When ScCoIrSn (F$\bar{4}$3m, cubic) is calculated with DFT-r2SCAN, the formation energy from the elements is -0.60 eV per atom.